Computed values

V(110)/Cs2GeF6(111) Schottky contact by r2SCAN+rVV10 with HSE06 band edges (remark: this method failed a lab check: a barrier's change between two metals on one substrate) => n-SBH 0.707 eV, p-SBH 8.09 eV
LaFeBN [P4/nmm] by DFT-r2SCAN => bulk elastic modulus 141 GPa
β-W(100)/CaNb2O6(010) Schottky contact by r2SCAN+rVV10 with HSE06 band edges (remark: this method failed a lab check: a barrier's change between two metals on one substrate) => n-SBH 0.78 eV, p-SBH 4.50 eV
AuPd6V [P4/mmm, #123] by DFT-r2SCAN => elastic stiffness C11 219 GPa, elastic stiffness C12 172 GPa, elastic stiffness C13 158 GPa, elastic stiffness C33 223 GPa, elastic stiffness C44 83.1 GPa, elastic stiffness C66 100 GPa
Bi2Ba4O [P21/m, #11], neutral barium vacancy (V_Ba) (site 3 of 3), calculated in a cell of 28 atoms by DFT-r2SCAN (remark: doubtful: the moment doesn't fit the electron count, so bands are partly filled on this k-mesh) => net spin magnetisation per cell 1.233 Bohr magnetons, maximum site-projected spin moment 0.299 Bohr magnetons
Al2ZnGeSb4 [I-42m, #121] by DFT-HSE06 => calculated direct band gap 1.08 eV
C6H12MnN8O2 [C2/c, #15] by r2SCAN+rVV10 => vibrational free energy F_vib at T = 50 K 197 meV atom⁻¹, vibrational free energy F_vib at T = 100 K 196 meV atom⁻¹, vibrational free energy F_vib at T = 200 K 188 meV atom⁻¹, vibrational free energy F_vib at T = 298 K 177 meV atom⁻¹, vibrational free energy F_vib at T = 600 K 121 meV atom⁻¹, vibrational free energy F_vib at T = 1000 K 8 meV atom⁻¹
Ag3AsSe4 [Pmn21, #31] by r2SCAN+rVV10 => formation energy -0.09 eV per atom
AuAgRb2Te2 [P-6m2, #187] by PET-MAD-S 1.6+D3(BJ) (machine-learned potential) => bulk elastic modulus 30 GPa
copper(I) iodide [C2/m, #12] by rVV10 => frequency of the lowest Γ-point optical mode (negative values denote imaginary frequencies) -49.42 1/cm
imiterite (Ag2HgS2) [P21/c] by DFT-r2SCAN => elastic stiffness C46 3.0 GPa
W(110) on a B-terminated aluminium diboride-type ScB2(0001) substrate by r2SCAN+rVV10 => reversible work per unit area to separate the interface into two free surfaces 6.43 J/m², work of adhesion (limited to the metal's work of cohesion) 6.43 J/m², θc 50 °, interface spacing 1.81 Å